Simulation summary

Zn4Cu2La in I4/mmm was studied in r2SCAN, where its nearest neighbours (Zn–Zn) equals 2.54 Å, its nearest neighbours (Cu–Cu) equals 2.56 Å and its nearest neighbours (La–Zn) equals 2.90 Å.

Within r2SCAN, KCo2Se2 in I4/mmm is found to have a nearest neighbours (Co–Se) of 2.44 Å and a nearest neighbours (K–Se) of 3.40 Å.

PtBaTe in P6_3/mmc was studied in r2SCAN+rVV10, where its nearest neighbours (Pt–Te) equals 2.68 Å and its nearest neighbours (Ba–Pt) equals 3.53 Å.

MoAgTlCl6 in P2_1 was studied in r2SCAN+U+rVV10, where its nearest neighbours (Mo–Cl) equals 2.41 Å, its nearest neighbours (Ag–Cl) equals 2.50 Å and its nearest neighbours (Tl–Cl) equals 3.02 Å.

Within r2SCAN+U, TlCrS2O8 in P-3 is found to have a nearest neighbours (S–O) of 1.46 Å, a nearest neighbours (Cr–O) of 1.98 Å and a nearest neighbours (Tl–O) of 2.96 Å.

Ni2HfLa in P4/mmm was studied in r2SCAN, where its nearest neighbours (Hf–Ni) equals 2.66 Å and its nearest neighbours (La–Ni) equals 3.18 Å.

C13H22SSi2 in P-1 was studied in r2SCAN+rVV10, where its nearest neighbours (C–H) equals 1.09 Å, its nearest neighbours (C–C) equals 1.22 Å, its nearest neighbours (C–S) equals 1.76 Å and its nearest neighbours (Si–C) equals 1.83 Å.

Within r2SCAN+U, Mo2Na5F13 in C2/m is found to have a nearest neighbours (Mo–F) of 2.00 Å and a nearest neighbours (Na–F) of 2.28 Å.

diphosphorus trioxide in P2_1 was studied in r2SCAN+rVV10, where its nearest neighbours (P–O) equals 1.62 Å.

Within r2SCAN, Co5La12Sb in Immm is found to have a nearest neighbours (La–Co) of 2.61 Å and a nearest neighbours (La–Sb) of 3.56 Å.

Within r2SCAN, PbAgLi2F8 in Cmmm is found to have a nearest neighbours (Li–F) of 1.95 Å, a nearest neighbours (Pb–F) of 2.03 Å and a nearest neighbours (Ag–F) of 2.04 Å.

Within r2SCAN+rVV10, PbCa3Cl8 in R-3m is found to have a nearest neighbours (Ca–Cl) of 2.74 Å and a nearest neighbours (Pb–Cl) of 2.88 Å.

Within r2SCAN, ScAg6F12 in R-3 is found to have a nearest neighbours (Sc–F) of 2.02 Å and a nearest neighbours (Ag–F) of 2.17 Å.

Within r2SCAN+U, SrLaCoMnO6 in Cm is found to have a nearest neighbours (Co–O) of 1.88 Å, a nearest neighbours (Mn–O) of 1.90 Å, a nearest neighbours (La–O) of 2.50 Å and a nearest neighbours (Sr–O) of 2.53 Å.

Within r2SCAN+rVV10, HfNa8Sb4 in Fd-3m is found to have a nearest neighbours (Hf–Sb) of 2.78 Å, a nearest neighbours (Na–Sb) of 3.16 Å and a nearest neighbours (Na–Hf) of 3.18 Å.

Y7Co6Al7 in P4/mbm was studied in r2SCAN, where its nearest neighbours (Co–Co) equals 2.28 Å, its nearest neighbours (Co–Al) equals 2.49 Å, its nearest neighbours (Y–Co) equals 2.63 Å and its nearest neighbours (Y–Al) equals 2.96 Å.